{"compound": "RbKIrF6", "space_group": "P312", "method": "r²SCAN", "largest spin moment within a sphere [μB]": 0.53}
{"compound": "tetragonal CrGaMoO6", "space_group": "No. 102", "method": "r2SCAN+U", "net magnetic moment [μB/atom]": 0.0}
{"compound": "monoclinic LaNb3O9", "space_group": "No. 11", "method": "r²SCAN", "shear modulus [GPa]": 78.3, "Young's modulus [GPa]": 196, "Poisson ratio": 0.25, "density [g/cm³]": 5.46, "hydrostatic bulk modulus [GPa]": 132, "universal anisotropy index": 0.69}
{"compound": "triclinic C4H16N10O6S", "space_group": "No. 2", "method": "r2SCAN+rVV10", "energy above hull [meV/atom]": 86, "cohesive energy [eV/atom]": 4.23, "density [g/cm³]": 1.73}
{"compound": "BaNiSb2", "space_group": "Cmcm", "method": "r2SCAN+rVV10", "width of hyperbolic range [eV]": 0.00, "mean interband ε2 from 800 to 2500 nm": 29}
{"compound": "tetragonal B2Rh5SnZn2", "space_group": "No. 127", "method": "r²SCAN", "states at the Fermi level [per eV per atom]": 0.23}
{"compound": "rhombohedral Ca4IrO6", "space_group": "No. 167", "system": "at a temperature of 300 K", "method": "r²SCAN", "lattice thermal conductivity (a) [W/(m K)]": 3.1, "lattice thermal conductivity (b) [W/(m K)]": 3.1, "lattice thermal conductivity (c) [W/(m K)]": 5.6}
{"compound": "Sr2Pt2Au", "space_group": "Immm", "method": "r²SCAN", "volume [Å³/atom]": 24}
{"compound": "β-brass (CuZn)", "space_group": "No. 221", "system": "(111) facet, top layer Zn, then Cu", "method": "r²SCAN", "work function [eV]": 4.3}
{"compound": "cubic NbScZn4", "space_group": "No. 216", "method": "r²SCAN", "magnetisation [T]": 0.33, "spin polarisation at Fermi level [%]": 9}
{"compound": "tetragonal FO2ScSn", "space_group": "No. 99", "method": "r²SCAN", "electron mass (in the ab plane) [m_e]": 0.42, "electron mass (along c) [m_e]": 0.33}
{"compound": "Rb2TlBiF6", "space_group": "P21/c", "method": "r²SCAN", "mean Bader charge (Rb) [e]": 0.91, "mean Bader charge (Tl) [e]": 0.87, "mean Bader charge (Bi) [e]": 2.20, "mean Bader charge (F) [e]": -0.82}